First-principles data

When AuSrP (space group P6₃/mmc) is calculated with r2SCAN, the conventional cell volume is 139.0 Å³ and the number of formula units Z is 2.